At the r2SCAN level, chromium diarsenide (#34) (under 5 GPa pressure) shows a distance from As to its farthest first-shell neighbor of 2.503 Å and a relative volume variation of -4.645 %.